cesium cadmium nitrite (CsCd(NO2)3) (space group R3, No. 146) was studied in r²SCAN, where its elastic stiffness constant C11 equals 53.7 GPa, its elastic stiffness constant C12 equals 26.5 GPa, its elastic stiffness constant C13 equals 25.8 GPa, its elastic stiffness constant C33 equals 51.3 GPa, its elastic stiffness constant C44 equals 15.9 GPa and its elastic stiffness constant C14 equals 2.8 GPa.
Li6Mg3Zn (space group P21/m, No. 11) was studied in r²SCAN, where its volume-specific absorption cross-section σ_abs/V of a small sphere in H₂O (400–700 nm) equals 22 μm²/μm³ and its volume-specific absorption cross-section σ_abs/V of a small sphere in H₂O (700–1350 nm) equals 3.5 μm²/μm³.
Within HSE06+BSE, LaHBr2 (space group R3m, No. 160) (on the lattice of LaHCl2) (remark: doubtful) is found to have a binding energy of the lowest zero-momentum exciton of 0.408 eV and a n(589 nm) with excitonic effects of 2.306.
Within LAK, wolframite indium tantalate (-1% uniaxial strain along [100]) is found to have a calculated bandgap of 4.41 eV.
CaCu3O4 (space group Cmmm, No. 65) was studied in r2SCAN+U, where its average QTAIM atomic volume of Ca equals 11.5 Å³, its average QTAIM atomic volume of Cu equals 11.4 Å³ and its average QTAIM atomic volume of O equals 12.6 Å³.
ZnTe (space group P6422) (-2.4% biaxial strain in the (11-20) plane) was studied in WC, where its softest optical mode frequency at q = 0 (negative if unstable) equals 13.71 1/cm.
Within HSE06, the silver-phosphorus pair (Ag_Cd–P_Te) in cubic cadmium telluride is found to have a trap level Et − Ev (-/2-) of 0.84 eV and a trap depth Ec − Et (-/2-) of 0.68 eV.
PdInBi (space group Cmcm, No. 63) was studied in r2SCAN+rVV10, where its real relative permittivity (n² − k²) at 633 nm equals -10 and its absorptive part ε2 of the complex permittivity for 633 nm light equals 24.